DFT results

When UGa<sub>2</sub> (P6/mmm, No. 191) is calculated with r2SCAN meta-GGA, the electrons per atom (filled shells, Ga 4p) is 2.1 and the band centre from the Fermi level (filled shells, Ga 4p) is -2.75 eV.
When Ba<sub>2</sub>YCr<sub>2</sub>F<sub>11</sub> (P3<sub>2</sub>, No. 145) is calculated with r²SCAN+U, the electrons per atom (filled shells, Ba 5p) is 5.9, the band centre from the valence band top (filled shells, Ba 5p) is -12.33 eV, the electrons per atom (filled shells, Y 4d) is 1.0, the band centre from the valence band top (filled shells, Y 4d) is -5.97 eV, the electrons per atom (filled shells, Cr 3d) is 4.3 and the band centre from the valence band top (filled shells, Cr 3d) is -1.44 eV.
We ran r²SCAN+U on CaMnO<sub>2</sub> (P2<sub>1</sub>/m, No. 11) and found that its electrons per atom (filled shells, Mn 3d) is 5.2, its band centre from the valence band top (filled shells, Mn 3d) is -2.65 eV, its electrons per atom (filled shells, O 2p) is 5.3 and its band centre from the valence band top (filled shells, O 2p) is -3.01 eV.
We ran r2SCAN meta-GGA on Hf2Pd9Zn (P4/mmm) and found that its electrons per atom (filled shells, Hf 5d) is 2.7, its band centre from the Fermi level (filled shells, Hf 5d) is -3.17 eV, its electrons per atom (filled shells, Pd 4d) is 9.3, its band centre from the Fermi level (filled shells, Pd 4d) is -2.89 eV, its electrons per atom (filled shells, Zn 3d) is 10 and its band centre from the Fermi level (filled shells, Zn 3d) is -6.84 eV.
We ran r2SCAN meta-GGA on Sn<sub>2</sub>IF<sub>3</sub> (Cmcm, No. 63) and found that its electrons per atom (filled shells, Sn 5s) is 1.8, its band centre from the valence band top (filled shells, Sn 5s) is -4.41 eV, its electrons per atom (filled shells, Sn 5p) is 1.0, its band centre from the valence band top (filled shells, Sn 5p) is -4.07 eV, its electrons per atom (filled shells, I 5p) is 5.4 and its band centre from the valence band top (filled shells, I 5p) is -1.25 eV.
When Ni<sub>5</sub>Pt<sub>6</sub>In (P2/m, No. 10) is calculated with r2SCAN meta-GGA, the electrons per atom (filled shells, In 5p) is 2.4 and the band centre from the Fermi level (filled shells, In 5p) is -4.67 eV.
We ran r²SCAN+rVV10 on NaTl2PaSe4 (P2/m) and found that its electrons per atom (filled shells, Tl 6s) is 1.9, its band centre from the valence band top (filled shells, Tl 6s) is -4.54 eV, its electrons per atom (filled shells, Tl 6p) is 0.9, its electrons per atom (filled shells, Pa 6d) is 2.8, its electrons per atom (filled shells, Pa 5f) is 1.7 and its band centre from the valence band top (filled shells, Pa 5f) is -1.40 eV.
When LaIn<sub>2</sub> (P6/mmm, No. 191) is calculated with r2SCAN meta-GGA, the electrons per atom (filled shells, In 5p) is 2.0 and the band centre from the Fermi level (filled shells, In 5p) is -2.44 eV.